## Th3O5S (P-3m1)
r2SCAN+rVV10 results
mass per unit volume: 8.85 g/cm3
energy of cohesion: 7.92 eV atom⁻¹

## PN4H8I (P4/nbm, tetragonal)
r2SCAN+D4 results
mass per unit volume: 2.16 g/cm3
signed distance to the hull of all other phases (positive above): 5 meV per atom

## Rb2MoF6 (Cmc21)
r2SCAN+U results
mass per unit volume: 4.07 g/cm3
signed distance to the hull of all other phases (positive above): 10 meV per atom

## LaFe2P2 (I4/mmm, tetragonal)
DFT-r2SCAN results
mass per unit volume: 6.14 g/cm3
signed distance to the hull of all other phases (positive above): 7 meV per atom
energy of cohesion: 4.92 eV atom⁻¹
electronic density of states at the Fermi level N(EF): 0.42 per eV per atom